First-principles data

| Compound | Space group | System | Functional | Result |
|---|---|---|---|---|
| La3Ge3Cl2 | C2/m | - | r2SCAN+rVV10 | bulk modulus 63 GPa |
| Sc3AgAl2 | P4/mmm | - | SevenNet-l3i5 (machine-learned potential) | min. optical phonon freq. at Γ (imag. as negative) 84.81 1/cm |
| Sr3SeS2 | P-3m1 | - | r2SCAN+rVV10 | average on-site IFC (Sr) 84 N/m; average on-site IFC (Se) 83 N/m; average on-site IFC (S) 78 N/m |
| Sc2WRu3 | Cmmm | - | r2SCAN | D(E_F) 0.26 per eV per atom |
| Ca2Fe3RhAs4 | P42/mcm | double counting: fixed, bands: r2scan, kelvin: 600 | r2SCAN+DMFT at 600 K with a fixed double counting, paramagnetic | paramagnetic DMFT band gap 0.0 eV; m*/m_band (DMFT) 1.34; linear specific-heat coefficient γ (DMFT, per f.u.) 12.1 mJ/(mol K²); largest PM-state long-lived site magnetic moment along one axis calculated with DMFT 0.29 μ_B; largest DMFT instantaneous on-site magnetic moment (z component) 1.76 μ_B |
| Rb3La3NpO8 | R-3m | - | r2SCAN+U | μ_Np 2.63 μ_B |
| K2UBr2Cl4 | C2/m | - | r2SCAN+U | μ_U 1.87 μ_B |
| BaLaAuTe2Se | Cmcm | n-type conduction | HSE06 with spin–orbit coupling | Seebeck coefficient (1e+18 cm⁻³ doping, 300 K) -419 μV K⁻¹; Seebeck coefficient (1e+19 cm⁻³ doping, 300 K) -238 μV K⁻¹; Seebeck coefficient (1e+20 cm⁻³ doping, 300 K) -97 μV K⁻¹; Seebeck coefficient (1e+21 cm⁻³ doping, 300 K) -28 μV K⁻¹ |